Calculated properties

Compound, Method, Remark, Total thermal conductivity at 300 K [W/(m·K)], κ_el(300 K) [W/(m·K)], Phonon thermal conductivity at 300 K [W/(m·K)]
a-ZrCuMoN (atomic ratio Zr:Cu:Mo:N = 31:27:26:16), r2SCAN, a learned potential made the glass; this method failed its lab check, 4.54, 3.92, 0.63
NiTa metallic glass (atomic ratio Ni:Ta = 57:43), r2SCAN, a learned potential made the glass; this method failed its lab check, 5.02, 4.46, 0.55